Computed values

Compound & Symmetry & Functional & Mass of the electrons' large polaron [mₑ] & Mass of the holes' large polaron [mₑ] \\
\hline
NaInBr$_{2}$ & #123 & r2SCAN+rVV10, with polar phonons by Feynman's polaron & 0.348 & 0.254 \\